First-principles data

DFT (r2SCAN) run on CsTaF₆ [R3̄] finished: conventional cell volume (hexagonal axes) = 435.8 Å³, number of formula units Z = 3, volume per atom = 18.16 Å³
DFT (r2SCAN) run on Au₃Cu₄ [Fmmm] finished: conventional cell volume = 395.8 Å³, number of formula units Z = 4, volume per atom = 14.14 Å³
DFT (r2SCAN) run on YGa [Cmcm] finished: volume of the unit cell (8 atoms) = 191.3 Å³
r2SCAN+rVV10 run on RbRh₂Te₂ [I4/mmm] finished: cell volume V = 256.7 Å³, number of atoms in the cell = 10, volume per atom = 25.67 Å³
DFT (r2SCAN) run on UIr₂Si₂ [I4/mmm] finished: volume of the conventional unit cell (10 atoms) = 165.2 Å³, volume per atom = 16.52 Å³
hybrid DFT (HSE06) run on BeHg₃S₄ [P4̄3m] finished: unit cell volume = 179.9 Å³, number of formula units Z = 1
OFR2 run on MgYPt₂ [P4/mmm] finished: conventional cell volume (4 atoms) = 72.66 Å³
DFT (r2SCAN) run on Zr3TaCo8 [R3m] finished: cell volume V (hexagonal axes) = 491.8 Å³, number of atoms in the cell = 36
rev-vdW-DF2 run on K₂NaGaP₂ [Ibam] finished: unit cell volume (Z = 4) = 605.0 Å³, volume per atom = 25.21 Å³
MACE-MPA-0 (machine-learned potential) run on alpha-cristobalite GeO₂ finished: conventional cell volume = 193.2 Å³, number of atoms in the cell = 12
DFT (r2SCAN) run on Ba₂ZrTiO₆ [P4mm] finished: volume of the conventional unit cell = 139.6 Å³, number of formula units Z = 1, volume per atom = 13.96 Å³
vdW-DF2 run on CaSnSeS [I-4m2] finished: volume of the conventional unit cell (Z = 4) = 444.2 Å³
DFT-PBE run on Li₅AsO [F4̄3m] finished: conventional cell volume = 435.6 Å³, number of formula units Z = 4, volume per atom = 15.56 Å³
DFT-PBE run on Cs2HfTe3 [Cmcm] finished: unit cell volume = 1118 Å³, number of atoms in the cell = 24
DFT (r2SCAN) run on V₄SiSb₂ [I4/mcm] finished: volume of the unit cell = 474.0 Å³, number of atoms in the cell = 28
r2SCAN+rVV10 run on RbF₃ [Pnnm] finished: volume of the unit cell (8 atoms) = 148.2 Å³
BEEF-vdW run on Sc3Bi2Te [C2/m] finished: cell volume = 327.5 Å³, number of formula units Z = 2, volume per atom = 27.29 Å³
DFT (r2SCAN) run on Ca₅Mn₃Tc₈O₂₄ [R3] finished: volume of the conventional unit cell (hexagonal axes, Z = 3) = 1374 Å³
hybrid DFT (HSE06) run on monoclinic ZrMo₂O₈ [C2/c] finished: conventional cell volume (Z = 4) = 576.5 Å³, volume per atom = 13.10 Å³
DFT-PBEsol run on AlGa₄BN₆ [P3m1] finished: unit-cell volume = 124.0 Å³, number of atoms in the cell = 12
rVV10 run on rock salt SnS finished: unit-cell volume (Z = 4) = 204.4 Å³
DFT-PBEsol run on scheelite SrWO₄ [I4₁/a] finished: unit cell volume (Z = 4) = 347.8 Å³
PET-OMAD-S (machine-learned potential) run on Si₃Ge₅ [Pm] finished: unit cell volume = 172.8 Å³, number of formula units Z = 1, volume per atom = 21.60 Å³
r2SCAN+rVV10 run on CdNi2 [Pnma] finished: unit cell volume (12 atoms) = 156.6 Å³
PET-MAD-S 1.6 (machine-learned potential) run on CsLi₂BiBr₆ [R3̄] finished: unit cell volume (hexagonal axes, Z = 3) = 1112 Å³
r2SCAN+rVV10 run on BiAsS₃ [P2₁/c] finished: unit-cell volume (40 atoms) = 957.2 Å³
r2SCAN+rVV10 run on C8H8O14P2Sn4 [P21/c] finished: unit cell volume (72 atoms) = 873.4 Å³, volume per atom = 12.13 Å³
DFT-PBEsol run on Mg₂Y₂Cu₂As₃P [Cm] finished: unit cell volume = 391.8 Å³, number of formula units Z = 2
SevenNet-0 (machine-learned potential) run on LuInGaAlO₆ [Cm] finished: unit cell volume (Z = 2) = 239.1 Å³
MACE-MPA-0 (machine-learned potential) run on NaBaSnNbO₆ [F4̄3m] finished: volume of the unit cell (40 atoms) = 549.8 Å³, volume per atom = 13.74 Å³
DFT (r2SCAN) run on CuScS₂ [P3m1] finished: unit-cell volume = 72.40 Å³, number of formula units Z = 1, volume per atom = 18.10 Å³
DFT (r2SCAN) run on CaHf₃O [Cmcm] finished: unit cell volume (20 atoms) = 395.0 Å³